formula; symmetry; method; result
B20 cobalt monosilicide; -; DFT (r2SCAN); "lowest plasma frequency of any direction 0.88 eV; highest plasma frequency of any direction 0.88 eV; root-mean-square Fermi velocity 1.49 10⁵ m/s; resistivity times mean free path 114.2 10⁻¹⁶ Ω m²; resistivity times mean free path, along the best axis 114.2 10⁻¹⁶ Ω m²; resistivity times mean free path, along the worst axis 114.2 10⁻¹⁶ Ω m²"
hexagonal TiWHfC; P-6m2, No. 187; PET-OMAD-S (machine-learned potential); lowest optical phonon at the zone centre (negative if imaginary) 22.09 cm⁻¹